{"compound": "non-crystalline silicon magnesium scandium oxide (Si0.53Mg0.3Sc0.17O1.615)", "method": "a learned potential", "density [g/cm^3]": 2.726, "atomic density [atoms/nm³]": 77.125, "average coordination number of the cations": 4.534}
{"compound": "Br5ClRb2W", "space_group": "I4mm", "method": "rMS-RPBEl", "remark": "doubtful: a missing or small moment may come from starting with too little spin, or none", "average DOS within approximately ±0.4 eV of the Fermi level [states/eV per atom]": 0.834}
{"compound": "C16H17N5O2", "space_group": "Cc", "method": "r2SCAN+rVV10", "average net Bader charge per C atom [e]": 0.35, "average net Bader charge per H atom [e]": 0.09, "average net Bader charge per O atom [e]": -1.20, "average net Bader charge per N atom [e]": -0.94}
{"compound": "Bi2CoNiZr2", "space_group": "P-4m2", "method": "HSE06", "ΔEf [eV atom⁻¹]": -0.42}
{"compound": "γ-CuI", "space_group": "F-43m", "method": "a thermal average over PBEsol's bands (fitted to HSE06's)", "m*_cond (electrons, HSE06 bands) [m0]": 0.208}
{"compound": "BaS4Sn3", "space_group": "Pm", "method": "a thermal average over PBEsol's bands (fitted to HSE06's, with spin-orbit coupling)", "m*h,cond (HSE06 bands) [m0]": 0.522}
{"compound": "zinc-blende GaN", "space_group": "F-43m", "system": "holes", "method": "HSE06 + SOC", "thermoelectric power at room temperature and a carrier density of 1e+18 cm⁻³ [uV/K]": 626, "thermoelectric power at room temperature and a carrier density of 1e+19 cm⁻³ [uV/K]": 428, "thermoelectric power at room temperature and a carrier density of 1e+20 cm⁻³ [uV/K]": 236, "thermoelectric power at room temperature and a carrier density of 1e+21 cm⁻³ [uV/K]": 79}
{"compound": "Mo2TaTi2", "space_group": "R-3m", "method": "r2SCAN", "bandgap calculated with spin–orbit coupling (SOC) [eV]": 0.00}
{"compound": "GeNi8Pt2", "space_group": "C2/m", "method": "r2SCAN", "product of resistivity and electron mean free path along the least favourable axis [×10⁻¹⁶ Ω m²]": 12.1, "degree of spin polarization of the current [%]": 60}
{"compound": "C3CuGa2Hf2Mn4", "space_group": "Cmcm", "method": "r2SCAN", "ΔEf [eV atom⁻¹]": -0.39}
{"compound": "NbRuPdCu", "space_group": "Pmmm", "method": "r2SCAN", "average DOS within approximately ±0.2 eV of the Fermi level [states/eV per atom]": 0.256, "Fermi-surface average of vF [10⁵ m/s]": 4.633, "ħω_p (directional average) [eV]": 3.464, "bulk resistivity × MFP, directional mean [10⁻¹⁶ Ω m²]": 24.17}
{"compound": "Ag2GaBS4", "space_group": "I-4", "system": "B vacancy", "method": "r2SCAN with HSE06 band edges", "unpaired electron number in the q = +2 state": 1, "unpaired electron number in the q = +1 state": 0.00, "unpaired electron number in the q = -1 state": 0.00, "unpaired electron number in the q = -3 state": 0.00}
{"compound": "4H-silicon carbide", "system": "P dopant on a Si site neighboring a C-on-Si antisite defect", "method": "r2SCAN", "(1−/1+) defect level above the top of the valence band [eV]": 2.51}
{"compound": "sodium phosphate dibasic (Na2HPO4)", "space_group": "P21/c", "method": "r2SCAN", "H–O nearest-neighbor distance [angstrom]": 1.02, "P–O nearest-neighbor distance [angstrom]": 1.51, "Na–O nearest-neighbor distance [angstrom]": 2.28}
{"compound": "Hf8N5", "space_group": "P-4m2", "system": "Zn interstitial defect", "method": "r2SCAN", "binding energy of a single interstitial Zn atom [eV]": -2.71, "insertion voltage for a single Zn atom [V]": -1.35, "lattice volume expansion due to a single zinc interstitial [Å^3]": 14.1, "Δμ_tot of the cell upon incorporation of a single Zn atom [Bohr magnetons]": 0.00}
{"compound": "CsTl3U2Te6", "space_group": "C2/m", "method": "r2SCAN+rVV10", "average net Bader charge per Cs atom [e]": 0.74, "average net Bader charge per Tl atom [e]": 0.47, "average net Bader charge per U atom [e]": 1.75, "average net Bader charge per Te atom [e]": -0.94}
{"compound": "CaGeRhSi2", "space_group": "I4mm", "method": "r2SCAN", "density [g/cm^3]": 5.077, "average nearest-neighbour interatomic distance [angstrom]": 2.512, "cell length a [angstrom]": 4.173, "c lattice constant [angstrom]": 10.21, "mean Ca-site bond distance (CN = 17) [angstrom]": 3.271}
{"compound": "Ca5LaN4", "space_group": "C2/m", "method": "r2SCAN", "compression modulus [GPa]": 60}
{"compound": "Nb5V2", "space_group": "R-3m", "method": "HSE06", "ΔEf [eV atom⁻¹]": 0.06}
{"compound": "Ca3Ga3Ge2Pd", "space_group": "P-62m", "system": "+2% biaxial strain in the (0001) plane", "method": "r2SCAN", "strain along the (0001) plane normal [%]": -1.142}
{"compound": "NH4TlCl4", "space_group": "I41/a", "method": "r2SCAN + SOC", "spin splitting of the valence band [meV]": 0.00, "valence-band spin-splitting coefficient α [eV Å]": 0.00, "conduction band spin-splitting energy [meV]": 0.00, "spin-splitting coefficient αCB [eV Å]": 0.00}
{"compound": "chalcopyrite BCuS2", "system": "Si dopant on a B site", "method": "r2SCAN with HSE06 band edges", "(1−/1+) defect level above the top of the valence band [eV]": 2.44, "(1−/1+) defect level below the bottom of the conduction band [eV]": 0.33}
{"compound": "Ca2O8Se3", "space_group": "P-1", "system": "La dopant on a Ca site, site 2i at 0.26 0.54 0.65, in the growth that favours it most", "method": "r2SCAN with HSE06 band edges", "defect formation energy at mid-gap [eV]": 0.69}
{"compound": "B11 AgTi", "system": "Pb dopant on a Ti site, 1 in 16", "method": "HSE06", "average DOS within approximately ±0.4 eV of the Fermi level [states/eV per atom]": 0.332}